First-principles data

DFT (PBEsol) gives tetragonal Cs₂MgI₂Cl₂ [I4/mmm] (remark: without LO-TO splitting) a top optical phonon of 223 cm-1.

DFT (r2SCAN) predicts that rhombohedral intermetallic Zn₇Ga₆ [R3̄m] has an interband ε2 (3 eV) of 7.9 and an interband ε2 (5 eV) of 1.6.

PBE0 predicts that a pair made of F incorporated on the O sublattice and interstitial O in polar orthorhombic HfO₂ [Pca2₁] (remark: the host may rearrange around F_O–O_i(+1); F_O–O_i(-1) has rearranged away from the named sites) has a transition level above valence band (+1/-1) of 2.28 eV.

HSE06+BSE gives rhombohedral LaAlO₃ ((101̄0)-plane biaxial strain: +2%, cell clamped out of plane) a refractive index at 589 nm with excitons of 2.138. In experiments on unstrained LaAlO3 (R-3c), the refractive index is 2 (single crystal, at 611 nm).

DFT (r2SCAN) predicts that tetragonal ordered Mg₀.₂Cd₀.₈O [I4̄] has an electron Frohlich coupling of 0.554, an electron polaron binding of 32 meV, an electron polaron mass of 0.17 m_e, a hole Frohlich coupling of 2.00 and a hole polaron binding of 118 meV.

r2SCAN+U shifted to the HSE06 gap gives Li2CdMoF8 [C2/m] a refractive index at 589 nm (at 19° from a) of 1.53, a refractive index at 589 nm (at 20° from c) of 1.59 and a refractive index at 589 nm (along b) of 1.64.

hybrid DFT (HSE06) predicts that B_Si at the CoSi₂(110)/Si(110) interface (impurity sheet density 1.59×10¹⁴ cm⁻²) (remark: another sort of site lies lower; an idealized interface; the same calculation in r2SCAN failed its lab check) has an electron barrier of 0.99 eV and a hole barrier of 0.16 eV.

r2SCAN+rVV10 gives rhombohedral MnSeS [R3m] (300 K) a median free path (heat carriers) of 77 nm, a median speed (heat carriers) of 2.8 km/s and a median lifetime (heat carriers) of 21 ps.

DFT (r2SCAN) gives orthorhombic ScZr₂NiAu₂Al₃ [Amm2] a states at the Fermi level per eV per atom of its element (Sc 3d) of 0.79, a states at the Fermi level per eV per atom of its element (Zr 4d) of 0.99, a states at the Fermi level per eV per atom of its element (Ni 3d) of 0.30, a states at the Fermi level per eV per atom of its element (Au 5d) of 0.12 and a states at the Fermi level per eV per atom of its element (Al 3p) of 0.33.

DFT (r2SCAN) gives orthorhombic zirconium gold boride (Zr₂AuB₂) [Cmmm] a mean Bader basin volume (Zr) of 13.1 Å³, a mean Bader basin volume (Au) of 24.3 Å³ and a mean Bader basin volume (B) of 10.5 Å³.

r2SCAN+rVV10 with HSE06 band edges gives the Mg₃Nb₆O₁₁ (112̄0) [P3̄m1]/silicon (110) [Fd3̄m] heterojunction a valence offset (film less substrate) of 0.11 eV and a conduction offset (film less substrate) of 0.18 eV.

hybrid DFT (HSE06) predicts that trigonal Ba₃CdSi₂O₈ [P3̄m1] has a calculated least direct gap of 5.70 eV and a calculated band gap with spin-orbit coupling of 5.56 eV.

r2SCAN and r2SCAN+rVV10 gives tetragonal silver cadmium tin sulfide (Ag₂CdSnS₄) [I4̄2m] a highest polar longitudinal frequency of 357 cm-1.

r2SCAN+rVV10 shifted to the HSE06 gap gives monoclinic lithium neptunium bromide (LiNpBr₅) [C2/c] a refractive index at long wavelengths of 1.87, an electronic permittivity of 3.50, a refractive index at 589 nm of 1.94, a birefringence at long wavelengths of 0.067, a birefringence at 589 nm of 0.084 and a Abbe number of 16.

DFT (r2SCAN) gives GeC [R3m] (on the lattice of SiC) a hole mass (harmonic mean over directions) of 0.499 m_e.

PET-OMAD-S (machine-learned potential) predicts that Y3AuAg2 [P-3m1] has a lowest optical phonon at the zone centre (negative if imaginary) of 46.70 cm⁻¹.

hybrid DFT (HSE06) predicts that cubic intermetallic AuZn₃ [Pm3̄m] (using the AuNi₃ cell parameters) has a lowest optical phonon at the zone centre (negative if imaginary) of 132.4 cm⁻¹.

DFT (PBEsol) predicts that trigonal calcium yttrium selenide (Ca₂YSe₃) [P3̄m1] has a density of states within about 0.2 eV of the Fermi level of 0.234 states/eV per atom, a shear modulus (Hill average) of 39.78 GPa, a Young's modulus (Hill average) of 98.37 GPa, an elastic constant C11 of 112.8 GPa, an elastic constant C12 of 30.69 GPa and an elastic constant C13 of 42.98 GPa.

r2SCAN+rVV10 gives In3Ga2PAs4 [Cm] a hole mass (harmonic mean over directions) of 0.081 m_e.

DFT (r2SCAN) gives tetragonal intermetallic Sc₂Pt₉Ag [P4/mmm] a permittivity at 633 nm (ε1) of 11 and a permittivity at 633 nm (ε2) of 26.

r2SCAN+U predicts that monoclinic calcium manganese titanium oxide (Ca₂MnTiO₆) [P2₁/c] (300 K) has a median free path (heat carriers) of 30 nm, a median speed (heat carriers) of 4.4 km/s and a median lifetime (heat carriers) of 7.1 ps.

hybrid DFT (HSE06) predicts that tetragonal zinc palladium selenide (ZnPdSe₂) [P4₂/mmc] has a calculated least direct gap of 1.91 eV and a calculated band gap with spin-orbit coupling of 0.82 eV.

DFT (r2SCAN) predicts that tetragonal strontium silver antimonide (SrAg₆Sb₂) [P4/mmm] has a mean Bader basin volume (Sr) of 21.3 Å³, a mean Bader basin volume (Ag) of 19.4 Å³ and a mean Bader basin volume (Sb) of 32.9 Å³.

r2SCAN+D4 gives tetragonal niobium selenide (Nb₃Se₂) [I4/mmm] an exfoliation energy of 22.13 meV/Å².

DFT (r2SCAN) gives monoclinic cesium lutetium fluoride (Cs₂LuF₅) [C2/m] a highest phonon frequency of 514 cm-1, a mean phonon frequency of 177 cm-1, a Debye temperature of the mean phonon frequency of 339 K, a widest phonon gap of 139 cm-1, a zero point energy of 32.9 meV/atom and an isochoric specific heat at 298 K of 0.342 J/(g K).

Boltzmann equation in r2SCAN, with Pb's mass set to 87.6 gives trigonal PbSiTeO₆ [P312] (temperature: 300, mass of: Pb, mass: 87.6) a share of the lattice thermal conductivity that is tunnelling between modes at 300 K by the Boltzmann equation in r2SCAN, with one element's mass changed of 2.91 %, a share of the heat-carrying phonons' scattering that is by four-phonon collisions at 300 K by the Boltzmann equation in r2SCAN, with one element's mass changed of 14.8 %, a free path beyond which half of the heat is carried at 300 K by the Boltzmann equation in r2SCAN, with one element's mass changed of 23.0 nm, a lattice thermal conductivity along a at 300 K by the Boltzmann equation in r2SCAN, with one element's mass changed of 8.61 W/(m K), a lattice thermal conductivity along b at 300 K by the Boltzmann equation in r2SCAN, with one element's mass changed of 8.61 W/(m K) and a lattice thermal conductivity along c at 300 K by the Boltzmann equation in r2SCAN, with one element's mass changed of 3.73 W/(m K).

r2SCAN+rVV10 predicts that amorphous Hf73Al27 oxynitride with 40% N (remark: a learned potential made the glass; this method failed its lab check; its conductivities tend to be low) has a Allen-Feldman thermal conductivity at 300 K of 0.774 W/(m K) and a thermal diffusivity at 300 K of 0.316 mm²/s.

DFT (r2SCAN) predicts that monoclinic InB₅O₈(OH)₂ [C2] has a strongest infrared line of 2085 cm-1, a strongest infrared line's intensity of 4345 km/mol, a total infrared intensity of 25478 km/mol and a highest polar longitudinal frequency of 2245 cm-1.

r2SCAN with HSE06 band edges predicts that O incorporated on the S sublattice in skutterudite Co₂Ge₃S₃ [R3̄] (18f (0.05, 0.45, 0.1), growth conditions giving the lowest defect formation energy) (remark: further charges may be stable) has a formation energy with Fermi level in mid gap of 1.43 eV.

r2SCAN+rVV10 predicts that RuI3Cl [Cmcm] has an energy above hull of 28 meV/atom, a cohesive energy of 2.74 eV/atom, a density of 5.50 g/cm³ and a formation energy with spin-orbit coupling of -0.269 eV/atom.

HSE06 + SOC predicts that electrons in trigonal BaCa₂MgSi₂O₈ [P3̄] has a Seebeck coefficient at 600 K (doping 1e+18 per cm³) of -471 μV/K, a Seebeck coefficient at 600 K (doping 1e+19 per cm³) of -276 μV/K and a Seebeck coefficient at 600 K (doping 1e+20 per cm³) of -111 μV/K.

r2SCAN's bands fitted to HSE06's (with spin-orbit coupling) gives orthorhombic barium lead telluride (Ba₃PbTe₄) [Cmcm] (temperature: 600, bands: hse06, doping: 21) a band gap of the bands used, in HSE06 with spin-orbit coupling, negative for an overlap of 1.63 eV.